First-principles data

crystal & space group & case & theory & remark & result \\
\hline
SrAg$_{3}$Cd$_{2}$ & P6/mmm, #191 & - & DFT (r2SCAN) & - & mean Bader atomic volume of strontium 21.1 Å3; mean Bader atomic volume of silver 23.9 Å3; mean Bader atomic volume of cadmium 22.2 Å3 \\
Cs$_{2}$AgCl$_{3}$ & Pnma, #62 & - & r²SCAN+rVV10 & - & C11 29.2 GPa; C12 10.4 GPa; C13 14.3 GPa; C22 27.6 GPa; C23 18.9 GPa; C33 29.9 GPa \\
Mg3WN4 & Pmn21 & - & DFT (r2SCAN) & - & Fröhlich coupling constant α$_{h}$ 2.0; electron Fröhlich coupling constant 2.5 \\
Hf$_{3}$Zr$_{3}$CoGa$_{2}$ & P$\bar{6}$2m, #189 & - & DFT (r2SCAN) & - & MFA critical temperature T$_{c}$ 12 K; magnon bandwidth 45 meV \\
Hf$_{2}$AgC & Cmcm, #63 & - & DFT (r2SCAN) & - & density of states at the Fermi level 0.49 per eV per atom \\
Ag2SnTeS2 & Imm2 & Te vacancy & r²SCAN+rVV10 with HSE06 band edges & - & ZPL energy for hole capture by the -1 charge state 0.76 eV; Franck–Condon relaxation energy on hole trapping by the -1 charge state 0.13 eV; PL peak position for radiative hole capture by the -1 charge state 0.63 eV; PL FWHM (300 K, hole capture, initial charge -1) 0.19 eV \\
amorphous Y$_{2}$O$_{3}$ & - & substitutional F on the O site (FO) & hybrid DFT (HSE06) & this method failed its lab check; a learned potential made the glass; the carrier often lies away from the defect & site-to-site standard deviation of the ε(+1/0) transition level relative to the valence band maximum 0.15 eV; site-to-site standard deviation of the ε(0/-1) transition level relative to the valence band maximum 0.21 eV; site-to-site standard deviation of the ε(+1/-1) transition level relative to the valence band maximum 0.16 eV \\
ZnSiSbP & I212121 & - & DFT (r2SCAN) & - & volumetric mass density 4.46 g/cm^3; E$_{hull}$ (compound itself excluded from the hull) 103 meV/atom; cohesive energy (E$_{coh}$) 3.15 eV/atom \\